Crystal & Symmetry & Theory & Remark & Result \\
\hline
fluorite cadmium fluoride & - & DFT (PBE) & - & volume of the conventional unit cell 164.3 Å³; number of formula units Z 4 \\
triclinic SrNpO$_{2}$(SeO$_{3}$)$_{2}$ & P$\bar{1}$, No. 2 & DFT (r2SCAN) & - & unit cell volume 393.4 Å³; number of atoms in the cell 24; volume per atom 16.39 Å³ \\
tetragonal V$_{3}$MnAl$_{2}$ & P4mm, No. 99 & DFT (r2SCAN) & - & unit-cell volume (Z = 1) 85.56 Å³ \\
AgZn2GaO4 & P2/m & PET-OMat-S (machine-learned potential) & - & volume of the unit cell (8 atoms) 94.48 Å³; volume per atom 11.81 Å³ \\
tetragonal YRh$_{2}$In & P4/mmm, No. 123 & DFT (r2SCAN) & - & unit cell volume 72.56 Å³; number of atoms in the cell 4 \\
tetragonal LiMgGaF$_{6}$ & P4$_{2}$nm, No. 102 & r2SCAN0 & - & unit cell volume (18 atoms) 185.2 Å³ \\
orthorhombic WMoIrPt & Pmmm, No. 47 & DFT (PBEsol) & - & unit cell volume 59.12 Å³; number of formula units Z 1; volume per atom 14.78 Å³ \\
SrSn2Se4 & Fdd2 & r2SCAN+rVV10 & it relaxed far from the starting structure & unit cell volume 6711 Å³; number of atoms in the cell 224 \\
cubic Y$_{2}$Zr$_{2}$O$_{7}$ (yttrium zirconate) & Fd$\bar{3}$m, No. 227 & DFT (r2SCAN) & - & unit cell volume (Z = 8) 1157 Å³ \\
HfAlC & P-3 & DFT (r2SCAN) & - & cell volume V 897.1 Å³; number of formula units Z 21 \\
NaBrO3 & P213 & DFT (r2SCAN) & - & volume of the conventional unit cell (20 atoms) 297.0 Å³ \\
tetragonal LaMnGa$_{2}$ & P4/mmm, No. 123 & MACE-MPA-0 (machine-learned potential) & - & unit cell volume (Z = 1) 80.71 Å³; volume per atom 20.18 Å³ \\
MgIn2Se4 & P-42m & BLYP & - & unit cell volume 220.9 Å³; number of formula units Z 1 \\
In3AlP4 & P3m1 & DFT (PBEsol) & - & conventional cell volume 192.7 Å³; number of formula units Z 1 \\
tetragonal RuAl (ruthenium aluminide) & P4/mmm, No. 123 & DFT (r2SCAN) & - & volume of the conventional unit cell (Z = 1) 26.54 Å³; volume per atom 13.27 Å³ \\
triclinic CuS$_{2}$Br$_{6}$ & P$\bar{1}$, No. 2 & rev-vdW-DF2 & - & unit-cell volume (9 atoms) 244.2 Å³; volume per atom 27.13 Å³ \\
trigonal GaBAsSb & P3m1, No. 156 & DFT (PBE) & - & unit cell volume (Z = 1) 81.74 Å³ \\
triclinic CaFe$_{4}$(PO$_{4}$)$_{4}$ & P1, No. 1 & r2SCAN+U & - & volume of the conventional unit cell 383.8 Å³; number of formula units Z 1 \\
cubic cesium silver antimony bromide & - & HSEsol & - & unit-cell volume (40 atoms) 1366 Å³; volume per atom 34.16 Å³ \\
tetragonal Ta$_{8}$Pb & I4/mmm, No. 139 & DFT (r2SCAN) & - & volume of the unit cell (18 atoms) 336.4 Å³ \\
Na2YSbO4 & P2/m & OFR2 & - & unit-cell volume (Z = 1) 110.2 Å³ \\
monoclinic K$_{3}$NiO$_{3}$ & C2/m, No. 12 & DFT (r2SCAN) & - & volume of the conventional unit cell (Z = 4) 485.2 Å³ \\
orthorhombic KGaSb$_{4}$ & Pnma, No. 62 & r2SCAN+rVV10 & - & unit-cell volume 778.6 Å³; number of atoms in the cell 24 \\
CrFe2Al & F-43m & SCAN & - & unit cell volume (Z = 4) 197.0 Å³ \\
tetragonal InGa$_{2}$AlSb$_{4}$ & I$\bar{4}$2m, No. 121 & sX-LDA & - & unit-cell volume 468.1 Å³; number of formula units Z 2; volume per atom 29.26 Å³ \\
monoclinic BaMnAs$_{2}$O$_{8}$ & C2/m, No. 12 & DFT (PBEsol) & - & conventional cell volume (24 atoms) 332.3 Å³ \\
orthorhombic Sn$_{2}$CGe & Pmm2, No. 25 & PET-OMAD-S (machine-learned potential) & doubtful: it relaxed to a cell whose proportions differ from the given one's by over 8% & unit cell volume (4 atoms) 86.92 Å³ \\
Li2BrCl & R-3m & DFT (r2SCAN) & - & cell volume (hexagonal axes, 12 atoms) 223.7 Å³ \\
trigonal magnesium bismuthide & - & PET-MAD-S 1.6 (machine-learned potential) & - & volume of the unit cell (Z = 1) 139.8 Å³ \\
CsSrAsSe4 & P212121 & r2SCAN+rVV10 & - & cell volume V (28 atoms) 917.3 Å³ \\
cubic Ba$_{2}$AuP & Fm$\bar{3}$m, No. 225 & r2SCAN+rVV10 & - & unit cell volume 478.7 Å³; number of formula units Z 4 \\
LaEuHf3N5 & R3m & DFT (r2SCAN) & - & unit cell volume (hexagonal axes, 30 atoms) 405.0 Å³ \\